Computed values

At the a dielectric-dependent hybrid with spin–orbit coupling level, the KTaO3/PbSn0.25Hf0.75O3 interface on PbSn0.25Hf0.75O3(001) shows a hole barrier from the first layer into the second of -0.617 eV, a theoretical first layer's gap of 3.541 eV and a theoretical second layer's gap of 3.569 eV.
At the r²SCAN level, Y2Ir3Sn5 (Cmc21) shows a formation energy of -0.68 eV per atom.
At the r²SCAN, for the best-conducting or the mean polarisation level, CaAuGa (Pnma) (remark: above a zero of ε1 at 1.95 eV that is too damped to count) shows an energy of the lowest plasmon for the best-conducting or the mean polarisation of 12.42 eV.
At the MS-PBEl level, TaRhPb (F-43m) shows a theoretical band gap of 1.13 eV.
At the HSE06 level, NaGaTeO5 (C2/c) shows a theoretical band gap of 3.70 eV.
According to r²SCAN+rVV10, MnIn2Se2S2 (C2) (at 600 K) has a cubic forces at classical thermal displacements percent of harmonic of 30, a four phonon percent of heat carrying phonons scattering of 20 and a tunnelling percent of conductivity of 4.
At the EAM (force field) level, D019 MoCo3 (P63/mmc) (+1% biaxial strain in the (0001) plane) shows an energy relative to the unstrained cell of 2.286 meV/atom and a mean in-plane stress, positive in tension of 2.954 GPa.
According to r²SCAN, CaNi$_2$Al$_3$ (P6/mmm) has a mean Bader charge (Ca) of 1.35 e, a mean Bader charge (Ni) of -2.19 e and a mean Bader charge (Al) of 1.01 e.
At the PBEsol level, Gd2Zn2Cu (C2/m) shows a bulk modulus of 69 GPa.
According to r²SCAN shifted to the HSE06 gap, Pr3ReO8 (P21/c) has a refractive index at long wavelengths of 2.31, an electronic permittivity of 5.34, a refractive index at 589 nm of 2.44, a birefringence at long wavelengths of 0.040, a birefringence at 589 nm of 0.049 and a Abbe number of 12.
According to r²SCAN with HSE06 band edges, the V$_{\mathrm{Al}}$ defect in GaAl$_3$P$_4$ (P-43m) (at the chemical potential limit most favorable to the defect) (remark: further charges may be stable) has a formation energy with Fermi level at valence band top (charge +3) of 1.23 eV, a formation energy with Fermi level at valence band top (charge +2) of 2.06 eV, a formation energy with Fermi level at valence band top (charge +1) of 2.74 eV, a formation energy with Fermi level at valence band top (charge 0) of 3.95 eV, a formation energy with Fermi level at valence band top (charge -1) of 4.87 eV and a formation energy with Fermi level at valence band top (charge -2) of 6.23 eV.
According to derived from AMSET without the carriers' screening of phonons (r²SCAN's bands fitted to HSE06's, with spin-orbit coupling), and from the phonons' Boltzmann equation (r²SCAN+rVV10), magnesium indium telluride (I-4) has a peak figure of merit with holes at 600 K for the lattice scaled from 300 K of 0.419.
At the PET-OMat-S (machine-learned potential) level, Hg$_5$Zn$_2$S$_7$ (I-4m2) shows a shear modulus (Hill average) of 19.72 GPa, a Young's modulus (Hill average) of 52.73 GPa, an elastic constant C11 of 85.20 GPa, an elastic constant C12 of 27.40 GPa, an elastic constant C13 of 47.35 GPa and an elastic constant C33 of 71.97 GPa.
At the r²SCAN+rVV10 level, TiPt$_5$Te$_2$ (I4/mmm) shows a magnetic moment of 0.00 μB per atom.
According to r²SCAN with spin–orbit coupling, Y$_2$Ag$_2$TeSe$_3$ (Cm) has a undoped conductivity over relaxation time (600 K) of 8.7e-05 ×10¹⁸ per Ω m s and a undoped conductivity over relaxation time (900 K) of 0.0053 ×10¹⁸ per Ω m s.
At the r²SCAN+rVV10 level, CuCoCr$_2$Te$_6$ (Imma) shows a density of 6.73 g/cm³, an energy above competing phases of 52 meV/atom, a cohesive energy of 3.44 eV/atom and a states at Fermi level of 0.40 per eV per atom.
At the r²SCAN+U level, TmYCr$_2$O$_8$ (F222) shows a formation energy of -2.81 eV per atom.
According to r²SCAN+U, tetragonal spinel nickel rhodite (remark: without LO-TO splitting) has a highest zone-center phonon of 611 cm⁻¹.
According to r²SCAN with HSE06 band edges, the H$_{\mathrm{i}}$ defect in SbO(AsO$_4$) (P2$_1$2$_1$2$_1$) (at the chemical potential limit most favorable to the defect) (remark: further charges may be stable) has a formation energy with Fermi level in mid gap of -0.48 eV.
According to r²SCAN, Ag$_2$Ga$_5$Al$_4$ (C2/m) has a permittivity at 633 nm (ε1) of -46 and a permittivity at 633 nm (ε2) of 27.
At the r²SCAN+DMFT at 600 K with J = 0.2 eV and a fixed double counting level, Ni$_3$Mo$_8$N$_{12}$ (P312) (j: 0.2, double counting: fixed, bands: r2scan, kelvin: 600) shows a magnetic ions' share of the states at the poorer edge of the gap by DMFT, taken as 0 if there is no gap or a wide band sets it of 0.00 %.
According to r²SCAN+rVV10, glassy Hf$_{28.7}$Ti$_{4.7}$O$_{66.7}$ (remark: a learned potential made the glass) has a harmonic heat capacity (100 K) of 0.120 J/(g K), a harmonic heat capacity (150 K) of 0.181 J/(g K), a harmonic heat capacity (200 K) of 0.230 J/(g K), a harmonic heat capacity (250 K) of 0.266 J/(g K), a harmonic heat capacity (300 K) of 0.293 J/(g K) and a harmonic heat capacity (400 K) of 0.327 J/(g K).
At the r²SCAN+rVV10 level, C$_8$H$_{12}$Cl$_4$FeN$_6$ (P-1) shows a formation energy of -0.32 eV per atom.
At the r²SCAN+U level, CuFeAlO$_4$ (P2$_1$) (calculated at 300 K) shows a median free path (heat carriers) of 81 nm, a median speed (heat carriers) of 4.1 km/s and a median lifetime (heat carriers) of 14 ps.
At the r²SCAN level, the Mössbauer signal from 189Os nuclei in Cs$_2$U$_3$OsO$_{12}$ (R-3m) shows an isomer shift against a source of ¹⁸⁹Ir (Os) of -0.28 mm/s.
According to r²SCAN, LaSc$_2$Ag$_2$ (P4/mbm) has an electrons per atom (filled shells, La 5d) of 2.7, a band centre from the Fermi level (filled shells, La 5d) of -1.28 eV, an electrons per atom (filled shells, La 4f) of 0.1, a band centre from the Fermi level (filled shells, La 4f) of -1.01 eV, an electrons per atom (filled shells, Sc 3d) of 1.8 and a band centre from the Fermi level (filled shells, Sc 3d) of -1.35 eV.
At the PBEsol level, TaWRu (Amm2) shows a longitudinal speed of sound in a polycrystal of 5.077 km/s, a transverse speed of sound in a polycrystal of 2.607 km/s and an elastic Debye temperature of 347.9 K.
At the r²SCAN with spin–orbit coupling level, electron transport in LiDyGe (P-62m) (remark: The undoped crystal's own electrons and holes change the coefficient by 10 μV/K or more up to 10¹⁹ per cm³ at 300 K, up to 10²⁰ at 600 K and up to 10²⁰ at 900 K, and the second set's often at heavier doping and lower temperature too. Those values hang on the overlap, and on giving electrons and holes the same relaxation time. r2SCAN can close a real gap. In the DFT code and without spin-orbit coupling, HSE06 gives these bands no gap) shows a highest power factor over relaxation time (300 K) of 4.6 ×10¹⁰ W/(m K² s), a highest power factor over relaxation time (600 K) of 10 ×10¹⁰ W/(m K² s) and a highest power factor over relaxation time (900 K) of 14 ×10¹⁰ W/(m K² s).
At the r²SCAN+rVV10 shifted to the HSE06 gap level, Ba$_4$N$_2$BrCl (R-3m) shows a theoretical onset above band gap of 0.46 eV, an onset of direct absorption at 10 per μm of 2.97 eV, a direct absorption at 589 nm of 0.20 per μm and an efficiency of an ideal solar cell 0.5 μm thick by direct absorption of 13.5 %.
At the r²SCAN level, BaCa$_5$Au$_6$ (P2/m) shows an electrons per atom (filled shells, Ba 5p) of 6.0, a band centre from the Fermi level (filled shells, Ba 5p) of -13.95 eV, an electrons per atom (filled shells, Au 5d) of 9.8 and a band centre from the Fermi level (filled shells, Au 5d) of -4.71 eV.
According to r²SCAN+U, CoIn$_2$SnO$_6$ (R3) (calculated at 600 K) has a cubic forces at classical thermal displacements percent of harmonic of 21, a four phonon percent of heat carrying phonons scattering of 8 and a tunnelling percent of conductivity of 10.
At the r²SCAN with spin–orbit coupling level, electron transport in terbium orthovanadate (I4$_1$/amd) shows a highest power factor over relaxation time (300 K) of 4.4 ×10¹⁰ W/(m K² s), a highest power factor over relaxation time (600 K) of 12 ×10¹⁰ W/(m K² s) and a highest power factor over relaxation time (900 K) of 20 ×10¹⁰ W/(m K² s).